Calculated properties

HfTiO4 (space group I4_1/a)
functional: DFT (PBEsol)
unit cell volume (24 atoms): 252.7 Å³

HfZn3Ga3 (space group R-3m)
functional: DFT (r2SCAN)
unit cell volume (hexagonal axes, 21 atoms): 371.8 Å³

Ba2SrZn3O6 (space group C2)
functional: SevenNet-l3i5 (machine-learned potential)
unit cell volume: 406.8 Å³
number of atoms in the cell: 24

CdTe (space group P6_3/mmc)
functional: DFT (PBE)
unit cell volume (4 atoms): 116.3 Å³

BiVSe4 (space group Cmcm)
functional: PET-OMat-S (machine-learned potential)
unit cell volume (Z = 4): 771.0 Å³
volume per atom: 32.12 Å³

bcc Cr
functional: DFT (r2SCAN)
unit cell volume: 22.42 Å³
number of atoms in the cell: 2
volume per atom: 11.21 Å³

Cs5GdO4 (space group I-4)
functional: DFT (PBE)
unit cell volume: 722.6 Å³
number of atoms in the cell: 20

AuB (space group I4/mmm)
functional: DFT (PBEsol)
unit cell volume (8 atoms): 113.1 Å³

Ti12HfIn3 (space group Imm2)
functional: DFT (PBEsol)
unit cell volume (Z = 2): 562.9 Å³
volume per atom: 17.59 Å³

AgGaO2 (space group P3m1)
functional: DFT (LDA)
unit cell volume (Z = 1): 50.54 Å³

Pb2CdSnTe4 (space group Cmmm)
functional: DFT (r2SCAN)
unit cell volume (16 atoms): 522.4 Å³

ε-CoSi
functional: DFT (r2SCAN)
unit cell volume: 84.00 Å³
number of atoms in the cell: 8
volume per atom: 10.50 Å³

inverse Heusler Fe2CoSi
functional: AM05
unit cell volume (Z = 4): 168.5 Å³

α-Bi2Ti4O11
functional: r2SCAN+rVV10
unit cell volume (68 atoms): 825.5 Å³

La6IrO12 (space group R-3)
functional: DFT (r2SCAN)
unit cell volume (hexagonal axes, Z = 3): 913.7 Å³
volume per atom: 16.03 Å³

rutile-type ZnF2
functional: DFT (PBE)
unit cell volume (Z = 2): 73.01 Å³

Ti4Rh4Sb3As (space group P-43m)
functional: DFT (PBEsol)
unit cell volume (12 atoms): 217.5 Å³
volume per atom: 18.13 Å³

PdRuGeSi (space group Pmn2_1)
functional: PET-OMat-S (machine-learned potential)
unit cell volume: 119.3 Å³
number of atoms in the cell: 8
volume per atom: 14.91 Å³

TiBF (space group P-3m1)
functional: r2SCAN+rVV10
unit cell volume (Z = 2): 60.84 Å³
volume per atom: 10.14 Å³

Fe3Al2Ge (space group P-3m1)
functional: DFT (r2SCAN)
unit cell volume: 73.20 Å³
number of formula units Z: 1

GdFe3(BO3)4 (space group R32)
functional: optB88-vdW
unit cell volume (hexagonal axes, Z = 3): 610.8 Å³

delafossite CuFeO2 (space group R-3m)
functional: r2SCAN+U
unit cell volume (hexagonal axes, Z = 3): 137.0 Å³

AlCu (space group R-3m)
functional: PET-MAD-S 1.6 (machine-learned potential)
unit cell volume (hexagonal axes, 6 atoms): 80.24 Å³
volume per atom: 13.37 Å³

GaAlO3 (space group R32)
functional: DFT (PBEsol)
unit cell volume (hexagonal axes, 30 atoms): 274.4 Å³

stannite-type Cu2ZnSiSe4
functional: PET-MAD-S 1.6 (machine-learned potential)
unit cell volume: 338.4 Å³
number of formula units Z: 2

Ga3Al4P7 (space group R3m)
functional: GFN1-xTB (tight binding)
unit cell volume (hexagonal axes, 42 atoms): 917.5 Å³

AlBN2 (space group P-4m2)
functional: DFT (PBE)
unit cell volume (4 atoms): 32.81 Å³
volume per atom: 8.203 Å³

Ag2BeSiS4 (space group Pc)
functional: DFT (r2SCAN)
unit cell volume: 307.7 Å³
number of atoms in the cell: 16

CdF2 (space group P4_2/mnm)
functional: DFT (PBEsol)
unit cell volume (Z = 2): 92.18 Å³
volume per atom: 15.36 Å³

Na14Cd2O9 (space group P-3)
functional: DFT (r2SCAN)
unit cell volume (Z = 1): 367.5 Å³
volume per atom: 14.70 Å³

Hf3W3Ge2Si (space group P-62m)
functional: MACE-MPA-0 (machine-learned potential)
unit cell volume: 150.6 Å³
number of atoms in the cell: 9
volume per atom: 16.73 Å³

NiRhAl2 (space group P4/mmm)
functional: DFT (PBEsol)
unit cell volume (Z = 1): 49.89 Å³